First-principles data

At the HSE06 hybrid DFT level, triclinic C16H28Cl2F6P2Pd (space group P-1) shows a calculated E_g of 3.99 eV.
According to r2SCAN meta-GGA, orthorhombic Mo3W (space group Cmmm) has a lowest optical-branch frequency at the BZ center (negative for an imaginary mode) of 104.9 cm⁻¹, an EPC constant λ of 0.378 and an electronic mean free path ℓ at 300 K of 13.91 nm.
At the HSEsol level, monoclinic ruthenium tetraphosphide(010) surface (4.7 Å film) (remark: doubtful: it includes the strain energy of another functional's geometry) shows an E_surf of 1.77 J m⁻².
At the r2SCAN meta-GGA level, hexagonal Bi2Ti6As(10-10) surface (space group P-62m) (top layer Ti, then Bi) shows a shift of the outer Ti atoms toward the vacuum, relative to the slab midplane of -0.25 Å.